| compound | space group | functional | result |
|---|---|---|---|
| PdIrTe₄ | P2/m | r²SCAN+rVV10 | 5p orbital population per Te atom (occupied states) 4.1; mean energy of the filled tellurium 5p states measured from the Fermi level -3.41 eV |
| Be₇SiN₆ | C222 | DD-RSH-CAM | calculated excess of the smallest direct bandgap over the fundamental bandgap at the DD-RSH-CAM level 0.00 eV |